{"compound": "Cu2ScAlO4", "space_group": "P-3m1", "method": "HSE06", "high-frequency dielectric constant": 4.63, "RI": 2.15, "double refraction": 0.205, "sub-bandgap reflectance": 0.133, "electronic polarizability [Å³ per formula unit]": 11.8}
{"compound": "Sr2YCu2AlO7", "space_group": "Ima2", "method": "r2SCAN and HSE06", "high-frequency dielectric constant": 4.00, "ionic contribution to the dielectric constant": 9.73, "RI": 2.00, "double refraction": 0.203, "sub-bandgap reflectance": 0.111, "electronic polarizability [Å³ per formula unit]": 19.8}